First-principles data

Mg2In2Se4S [P-3m1, no. 164]; r²SCAN+rVV10; average Bader volume per Mg atom 6.1 Å^3; average Bader volume per In atom 20.4 Å^3; average Bader volume per Se atom 34.5 Å^3; average Bader volume per S atom 32.6 Å^3
HgGeF6 [R-3]; r2SCAN; average Bader volume per Hg atom 18.0 Å^3; average Bader volume per Ge atom 5.4 Å^3; average Bader volume per F atom 13.9 Å^3
Sn2GeSe3 [Immm, no. 71]; r²SCAN+rVV10; average Bader volume per Sn atom 22.9 Å^3; average Bader volume per Ge atom 19.2 Å^3; average Bader volume per Se atom 28.7 Å^3
HfZrC [C2/m, no. 12]; r2SCAN; average Bader volume per Hf atom 19.5 Å^3; average Bader volume per Zr atom 17.0 Å^3; average Bader volume per C atom 14.4 Å^3
CsScP2Se3S4 [C2, no. 5]; r²SCAN+rVV10; average Bader volume per Cs atom 38.0 Å^3; average Bader volume per Sc atom 10.5 Å^3; average Bader volume per P atom 12.1 Å^3; average Bader volume per Se atom 32.8 Å^3; average Bader volume per S atom 32.1 Å^3
ScRhF6 [R-3, no. 148]; r2SCAN; average Bader volume per Sc atom 8.2 Å^3; average Bader volume per Rh atom 11.8 Å^3; average Bader volume per F atom 14.3 Å^3
NiRh14Al [P4/mmm, no. 123]; r2SCAN; average Bader volume per Ni atom 10.6 Å^3; average Bader volume per Rh atom 14.4 Å^3; average Bader volume per Al atom 5.3 Å^3
AgInBi [F-43m, no. 216]; r²SCAN+rVV10; average Bader volume per Ag atom 21.6 Å^3; average Bader volume per In atom 25.3 Å^3; average Bader volume per Bi atom 32.2 Å^3
Pd4Cu3Ag [P4/mmm, no. 123]; r2SCAN; average Bader volume per Pd atom 15.9 Å^3; average Bader volume per Cu atom 11.2 Å^3; average Bader volume per Ag atom 14.9 Å^3
ZnIn4Sn [P2_1/c, no. 14]; r2SCAN; average Bader volume per Zn atom 18.1 Å^3; average Bader volume per In atom 26.2 Å^3; average Bader volume per Sn atom 29.7 Å^3
Ba3CrS5 [P63/mcm]; r2SCAN; average Bader volume per Ba atom 25.2 Å^3; average Bader volume per Cr atom 9.9 Å^3; average Bader volume per S atom 27.8 Å^3
C30H28N6NiO4S2 [P-1, no. 2]; r²SCAN+rVV10; average Bader volume per N atom 12.4 Å^3; average Bader volume per H atom 5.9 Å^3; average Bader volume per Ni atom 13.5 Å^3; average Bader volume per C atom 10.2 Å^3; average Bader volume per O atom 14.4 Å^3; average Bader volume per S atom 25.3 Å^3
La8CoRhIr2 [P2/m]; r2SCAN; average Bader volume per La atom 31.1 Å^3; average Bader volume per Co atom 30.4 Å^3; average Bader volume per Rh atom 37.5 Å^3; average Bader volume per Ir atom 38.6 Å^3
apatite-type Pb5(PO4)3I; r2SCAN; average Bader volume per Pb atom 21.7 Å^3; average Bader volume per P atom 2.9 Å^3; average Bader volume per O atom 15.4 Å^3; average Bader volume per I atom 36.0 Å^3
Sr2AgAuAs2 [P-6m2, no. 187]; r²SCAN+rVV10; average Bader volume per Sr atom 18.8 Å^3; average Bader volume per Ag atom 23.8 Å^3; average Bader volume per Au atom 27.4 Å^3; average Bader volume per As atom 28.8 Å^3
Ca3Ru4Ga4 [I-43m, no. 217]; r2SCAN; average Bader volume per Ca atom 14.9 Å^3; average Bader volume per Ru atom 21.9 Å^3; average Bader volume per Ga atom 22.3 Å^3